Calculated properties

Formula, Space group, Method, r²SCAN bandgap excluding SOC [eV]
NaHf2N3, Cmcm, r²SCAN, 1.04
KSrBiCl6, P-31c, r²SCAN, 4.73